Calculated properties

compound	space group	case	method	result
monoclinic Cu2ZrTe3	C2/m	at 6 GPa	r2SCAN	lattice parameter a 19.78 angstrom; b-axis length 3.959 angstrom; c 7.078 angstrom; volumetric mass density 7.266 g cm⁻³; average distance from each atom to its closest neighbor 2.589 angstrom; minimum first-shell coordination distance d_min of Zr 2.751 angstrom
trigonal Cs4BaSr3Sb3AsO12	P3	-	r2SCAN	phononic thermal conductivity κph parallel to the crystallographic a axis at 300 K from the BTE at the r2SCAN level 1.27 W/m-K; component of the lattice thermal conductivity tensor along b at 300 K (DFT-r2SCAN, BTE) 1.27 W/m-K; lattice contribution to the c-axis thermal conductivity at 300 K from Boltzmann transport theory at the r2SCAN level 0.54 W/m-K; phonon mean-free-path at a normalised accumulated thermal conductivity of 0.5 at 300 K (Peierls–Boltzmann equation, r²SCAN) 20.2 nm; κL (avg., isotopically pure, 300 K, r2SCAN-BTE) 1.03 W/m-K; four-phonon (4ph) share of scattering among the phonons responsible for heat transport at 300 K from the Peierls–Boltzmann equation in r2SCAN 9.2 %
orthorhombic PCl3	Pnma	-	r2SCAN+rVV10	slope of Eg versus pressure -279 meV/GPa; calculated volumetric deformation potential of the energy gap 2.47 eV; calculated volume deformation potential of the minimum direct band gap 1.77 eV; bulk modulus 8.8 GPa
monoclinic CuVO(SeO3)2	P2_1/c	-	r2SCAN+rVV10	magnetization M 0.00 μB/atom